Computed values

HSE06 hybrid DFT predicts that F on O's site next to S on O's site in monoclinic HfO2 [P21/c] (remark: F_O–S_O(+5) may not be converged; a level of F_O–S_O may be missing) has a binding energy (positive if they attract) (F_O(+1) + S_O(+4) → F_O–S_O(+5)) of -0.59 eV.